Calculated properties

r2SCAN+rVV10 gives a neutral Se vacancy in ZrSe3 (P21/m) (site 2e at 0.04 0.25 0.83, Se-rich) a formation energy of 0.64 eV.
PET-MAD-S 1.6+D3(BJ) (machine-learned potential) gives the V_Si^0 defect (next to 1 Si and 3 Sn) in triclinic ordered Sn0.4375Ge0.3125Si0.25 (P1) (32-atom host supercell, chemical potentials taken from the elemental phases) a formation energy of 1.47 eV.
LDA predicts that a neutral P vacancy (site 3 of 6) in Ga7AlP8 (Pm) (32-atom cell, from the pure elements) (remark: doubtful: it includes the strain energy of another functional's geometry) has a formation energy of 3.77 eV.
r²SCAN predicts that the V_Sn^0 defect in orthorhombic RhSn2 (Cmce) (at (0, 0.16, 0.66), Wyckoff 8f, μ_Sn at the Sn-rich limit) has a formation energy of 2.04 eV.
r²SCAN gives the Vac_Fe^0 defect in orthorhombic FeVO4 (Imma) (24-atom host supercell, chemical potentials taken from the elemental phases) (remark: doubtful) a formation energy of 6.60 eV.
r²SCAN gives the V_S^0 defect in cubic Zn4OS3 (P-43m) (S-rich conditions) a formation energy of 3.62 eV.
r²SCAN gives the V_N^0 defect (site 2 of 3) in monoclinic In8N3P2As3 (Pm) (32-atom host supercell, chemical potentials taken from the elemental phases) a formation energy of 0.39 eV.
GGA-PBEsol gives a neutral Mg vacancy (site 1 of 3) in Mg5Ag6Al (C2/m) (24-atom cell, from the pure elements) a formation energy of 1.42 eV.
LDA predicts that a neutral Te vacancy (site 1 of 2) in Pt5S2Se6Te2 (Cm) (30-atom cell, from the pure elements) (remark: doubtful: it includes the strain energy of another functional's geometry) has a formation energy of 2.23 eV.
r²SCAN predicts that a neutral Rh vacancy in Ti3RhN (Cmcm) (Rh-rich) has a formation energy of 3.40 eV.
SG4 predicts that a neutral Hf vacancy (next to 2 Hf, 5 Sc and 5 Zr) in Sc3Hf4Zr4 (P-1) (44-atom cell, from the pure elements) (remark: doubtful: it includes the strain energy of another functional's geometry) has a formation energy of 2.11 eV.
MACE-MPA-0 (machine-learned potential) gives a neutral Mg-on-Eu antisite in EuMg2Sb2 (P-3m1) (30-atom cell, from the pure elements) a formation energy of 2.07 eV.
SOGGA predicts that a neutral Sn vacancy (site 2 of 3) in Pb3CdSn3Te7 (P1) (28-atom cell, from the pure elements) (remark: doubtful: it includes the strain energy of another functional's geometry) has a formation energy of 1.52 eV.
MACE-MPA-0 (machine-learned potential) predicts that the B_i^0 defect in monoclinic PdCo7Si2Ge2 (Pm) (24-atom host supercell, chemical potentials taken from the elemental phases) has a formation energy of 0.96 eV.
r²SCAN gives the I_Li^0 defect in rhombohedral LiNi2IO6 (R3) (40-atom host supercell, chemical potentials taken from the elemental phases) (remark: doubtful: it includes the strain energy of another functional's geometry) a formation energy of 8.49 eV.
r²SCAN predicts that the V_N^0 defect in orthorhombic Ba3B2N4 (P212121) (N-rich conditions) has a formation energy of 3.45 eV.